PBE+U run on CsMnZn3F9 (P-6c2, #188) finished: cell volume V = 565.0 Å³, number of formula units Z = 2, volume per atom = 20.18 Å³
MACE-MPA-0 (machine-learned potential) run on Rb2Ge2Se5 (P21/c, #14) finished: cell volume V (Z = 8) = 2642 Å³, volume per atom = 36.70 Å³
rSCAN run on Pb2Hf2ZrO8 (C2/m, #12) finished: cell volume V (26 atoms) = 410.4 Å³
r2SCAN+rVV10 run on CaHg2Sb (Cmcm, #63) finished: cell volume V = 406.9 Å³, number of atoms in the cell = 16
LDA run on NaLaTi2O6 (C2/m, #12) finished: cell volume V = 305.1 Å³, number of atoms in the cell = 20
SevenNet-l3i5 (machine-learned potential) run on VCr3Pt12 (Im-3m, #229) finished: cell volume V = 482.6 Å³, number of atoms in the cell = 32, volume per atom = 15.08 Å³
optPBE-vdW run on Sc2SnO2 (I4/mmm, #139) finished: cell volume V = 174.4 Å³, number of atoms in the cell = 10
r2SCAN run on VCo8 (I4/mmm, #139) finished: cell volume V = 198.5 Å³, number of formula units Z = 2, volume per atom = 11.03 Å³